Task: estimate the HSE result for 6H-ZnS [P6₃mc].
Answer: unit cell volume 239.1 Å³, number of formula units Z 6 and volume per atom 19.92 Å³

Q: What does GGA-PBEsol give for Cu3Sn [Pm-3m]?
A: The unit cell volume (Z = 1) is 55.31 Å³ and the volume per atom is 13.83 Å³.

Q: What does MACE-MPA-0 (machine-learned potential) give for ordered In₀.₄Ga₀.₆As [C2]?
A: The unit cell volume is 521.6 Å³, the number of atoms in the cell is 20 and the volume per atom is 26.08 Å³.

Q: What does GGA-PBEsol give for YCoAlGa [Cmc2₁]?
A: The unit cell volume is 270.7 Å³ and the number of atoms in the cell is 16.

Q: What does SevenNet-l3i5 (machine-learned potential) give for PtAu₃Bi₂Sn₂ [P3m1]?
A: The unit cell volume is 195.9 Å³ and the number of atoms in the cell is 8.

Q: What does SevenNet-l3i5 (machine-learned potential) give for Nb₄MoN₅ [R3̄m]?
A: The unit cell volume (hexagonal axes) is 327.0 Å³ and the number of atoms in the cell is 30.

Q: What does r2SCAN+rVV10 give for BaTcBr6 [R-3m]?
A: The unit cell volume (hexagonal axes, 24 atoms) is 737.8 Å³ and the volume per atom is 30.74 Å³.

Q: What does r²SCAN give for Mg₂NiGe₂ [C2/m]?
A: The unit cell volume (20 atoms) is 335.8 Å³.

Q: What does PBE+U give for Zn₂Cr₂Nb₂O₉ [P1]?
A: The unit cell volume (Z = 2) is 357.9 Å³.

Q: What does r2SCAN+rVV10 give for WSTe [R3m]?
A: The unit cell volume (hexagonal axes, 9 atoms) is 193.7 Å³.

Task: estimate the r2SCAN+U result for Mn₃Fe₂O₆ [C2/m].
Answer: unit cell volume 243.1 Å³ and number of atoms in the cell 22

Q: What does SevenNet-0 (machine-learned potential) give for CaY₂InC [P4/mmm]?
A: The unit cell volume (Z = 1) is 121.6 Å³.

Q: What does WC give for Li₃LuAs₂ [C2/m]?
A: The unit cell volume is 200.2 Å³ and the number of atoms in the cell is 12.

Q: What does r²SCAN give for V₁₂Cu₃Ga₄AlN₄ [R3]?
A: The unit cell volume (hexagonal axes, 72 atoms) is 827.3 Å³.

Task: estimate the r²SCAN result for Sc2Pd4GaSi [Amm2].
Answer: unit cell volume 258.7 Å³, number of formula units Z 2 and volume per atom 16.17 Å³

Task: estimate the r²SCAN result for Mg2HfNbO6 [P4/mmm].
Answer: unit cell volume 129.4 Å³ and number of atoms in the cell 10

Q: What does PET-OMat-S (machine-learned potential) give for HfTiV₂O₈ [Cmm2]?
A: The unit cell volume (24 atoms) is 263.7 Å³.

Task: estimate the HSE result for ordered PbS₀.₇₅Te₀.₂₅ [R3m].
Answer: unit cell volume (hexagonal axes) 822.8 Å³ and number of atoms in the cell 24

Task: estimate the HSE result for GdYSc2O6 [Pmn21].
Answer: unit cell volume (Z = 2) 246.9 Å³

Q: What does r²SCAN give for NiSi [Cmcm]?
A: The unit cell volume is 97.36 Å³ and the number of formula units Z is 4.

Task: estimate the r²SCAN result for NiAgZn₂ [P4/mmm].
Answer: unit cell volume 54.28 Å³ and number of formula units Z 1

Task: estimate the r²SCAN result for ScMnFeAl [F-43m].
Answer: unit cell volume 236.3 Å³ and number of atoms in the cell 16

Task: estimate the r²SCAN result for ZnAlF₅ [Immm].
Answer: unit cell volume (14 atoms) 160.9 Å³

Task: estimate the r²SCAN result for CrS [P6₃/mmc] (remark: not the ground state).
Answer: unit cell volume (Z = 2) 66.84 Å³